* C3 Hf4 Pd1 [R-3m], compare: mixture: PBEsol against the same mixture relaxed again PBEsol decomposition energy ΔE_decomp (compound minus competing-phase mixture) 58 meV atom⁻¹